Compound & Case & Theory & Remark & d_FC (hole capture, initial charge state -1) [eV] & Average vibrational quantum for hole capture by a center of charge -1 [meV] & Lower-bound Huang-Rhys factor for capture of a hole by the defect with charge -1 & Classical barrier for nonradiative hole capture in charge state -1 [eV] \\
\hline
Ge & substitutional barium dopant (Ba(Ge)) & r²SCAN with HSE06 band edges & further charges may be stable & 0.33 & 14 & 23.9 & 0.03 \\